Calculated properties

1. BaSrCu2P2 in P-3m1: r²SCAN absolute value of the nuclear quadrupole coupling constant of strontium 18.9 MHz, frequency of the uppermost Sr NQR line 3.15 MHz, electric field gradient Vzz at Cu 12.3 ×10²¹ V/m², ηQ(Cu) 0.00, absolute value of the nuclear quadrupole coupling constant of copper 65.5 MHz, frequency of the uppermost Cu NQR line 32.7 MHz
2. Cs2MoBr5 in P4/mmm, tetragonal: SCAN (remark: not the ground state) calculated band gap 0.77 eV
3. Rb3TlAc2O6 in C2/m: HSE calculated Eg (direct) 2.82 eV, calculated fundamental gap including spin–orbit effects 2.60 eV, calculated smallest direct gap including spin–orbit coupling (SOC) 2.62 eV
4. rhombohedral Sb2Se3: HSE06 + SOC intrinsic Seebeck coefficient at 300 K -82 μV/K, intrinsic Seebeck coefficient at 600 K -36 μV/K